Computed values

Formula  Space group  Theory  Result
Al12V  Im-3  PBEsol  cell volume V 425.2 Å³; number of atoms in the cell 26; volume per atom 16.35 Å³
ordered Sc0.5Al0.5Zr2N  P-6m2  PBEsol  volume of the conventional unit cell 135.5 Å³; number of atoms in the cell 8
Bi3HfHgLa  P2_1/m  r2SCAN  volume of the unit cell (Z = 2) 353.7 Å³; volume per atom 29.48 Å³
ordered Hf0.5Ti0.5GeO4  C222  PBE  conventional cell volume 287.9 Å³; number of atoms in the cell 24
Al2CuTa  I4/mmm  PBE  conventional cell volume (8 atoms) 124.8 Å³; volume per atom 15.59 Å³
ordered Cd0.25Hg0.5Zn0.25Te0.5S0.5  Amm2  r2SCAN  conventional cell volume (16 atoms) 458.3 Å³; volume per atom 28.64 Å³
ZnHgK2Br6  R3  r²SCAN+rVV10  conventional cell volume (hexagonal axes) 975.0 Å³; number of formula units Z 3
Ir3Ca2O8  C2/m  r2SCAN  conventional cell volume 338.0 Å³; number of atoms in the cell 26; volume per atom 13.00 Å³
NbVMoAl  Ama2  r2SCAN  cell volume V 247.7 Å³; number of formula units Z 4
Ir6Co5V  Immm  r2SCAN  conventional cell volume (24 atoms) 307.4 Å³
TiHf3CN3  Pm-3m  HSE06  unit cell volume 90.69 Å³; number of atoms in the cell 8
SnSi2Ge3  C2/m  PBEsol  unit cell volume (Z = 4) 567.3 Å³; volume per atom 23.64 Å³
Hf4AlC2Se  P-6m2  r2SCAN  cell volume V 129.2 Å³; number of atoms in the cell 8
BaLa2S4  Cmcm  r2SCAN  cell volume V (Z = 4) 826.0 Å³
δ-ZrH2  Fm-3m  r2SCAN  unit-cell volume (Z = 4) 110.5 Å³; volume per atom 9.209 Å³
ZrAuIn  F-43m  r2SCAN  cell volume V 270.5 Å³; number of atoms in the cell 12
Mn2Pd5Sb  I4/mmm  r2SCAN  cell volume V (Z = 2) 247.7 Å³
SnGaCo4Mn2  R-3m  MACE-MPA-0 (machine-learned potential)  cell volume V (hexagonal axes) 303.7 Å³; number of formula units Z 3; volume per atom 12.66 Å³
ordered Zr0.5Ti0.5O2  P2_12_12  HSE06  volume of the unit cell 135.0 Å³; number of atoms in the cell 12
Ta2Hf3Se8Te2  P3m1  PBE+D3(BJ)  conventional cell volume (Z = 1) 354.4 Å³
ScPa3  Pm-3m  PBE  conventional cell volume 98.92 Å³; number of atoms in the cell 4
Fe2Ba3O6  R-3  r2SCAN  cell volume (hexagonal axes, Z = 9) 1809 Å³; volume per atom 18.27 Å³
ZnCd5Se6  P3m1  Stillinger-Weber (force field)  conventional cell volume 321.1 Å³; number of formula units Z 1
AlGa4LuP6  P3m1  PET-OMat-S (machine-learned potential)  cell volume V (12 atoms) 265.9 Å³
Co2Fe2PrGe2  Pnnm  PBE  unit cell volume 214.3 Å³; number of formula units Z 2; volume per atom 15.31 Å³
ordered Hg0.5Zn0.5S  P6_3mc  r2SCAN  unit cell volume (8 atoms) 180.8 Å³
CrGaF6  P3  PBEsol  unit cell volume (24 atoms) 280.7 Å³
Pd2CeP2  I4/mmm  PET-OMat-S (machine-learned potential)  cell volume (Z = 2) 170.5 Å³
Sc4C2SbTe  P-6m2  r2SCAN  volume of the conventional unit cell (8 atoms) 145.0 Å³; volume per atom 18.12 Å³
ScNbB4  Pmmm  MACE-MPA-0 (machine-learned potential)  unit cell volume (6 atoms) 57.82 Å³
PtFeTe4  P2/m  SevenNet-0 (machine-learned potential)  conventional cell volume (6 atoms) 146.0 Å³
ZnCdGe2Sb4  I-4  r²SCAN+rVV10  unit cell volume 473.0 Å³; number of formula units Z 2; volume per atom 29.56 Å³